Simulation summary

DFT-r2SCAN run on MgZn7Se8 in F-43m finished: rms displacement along one axis (Mg, 0 K) = 5.9 pm, rms displacement along one axis (Mg, 300 K) = 11.3 pm, rms displacement along one axis (Zn, 0 K) = 4.9 pm, rms displacement along one axis (Zn, 300 K) = 11.2 pm, rms displacement along one axis (Se, 0 K) = 4.2 pm, rms displacement along one axis (Se, 300 K) = 9.6 pm
DFT-r2SCAN run on Ga4GeSb2Se in I-42m finished: rms displacement along one axis (Sb, 0 K) = 3.8 pm, rms displacement along one axis (Sb, 300 K) = 9.6 pm
DFT-r2SCAN run on Ag2 Al1 In1 Te4 in I-4, no. 82 finished: rms displacement along one axis (Te, 0 K) = 4.2 pm, rms displacement along one axis (Te, 300 K) = 13.0 pm
DFT-r2SCAN run on Ag2 Cd1 S2 Se2 Sn1 in C2, no. 5 finished: rms displacement along one axis (S, 0 K) = 5.7 pm, rms displacement along one axis (S, 300 K) = 15.1 pm, rms displacement along one axis (Se, 0 K) = 4.9 pm, rms displacement along one axis (Se, 300 K) = 16.2 pm, rms displacement along one axis (Ag, 0 K) = 6.2 pm, rms displacement along one axis (Ag, 300 K) = 24.1 pm
DFT-r2SCAN run on cuprite (Cu2O) finished: rms displacement along one axis (O, 0 K) = 6.3 pm, rms displacement along one axis (O, 300 K) = 19.6 pm, rms displacement along one axis (Cu, 0 K) = 5.9 pm, rms displacement along one axis (Cu, 300 K) = 19.4 pm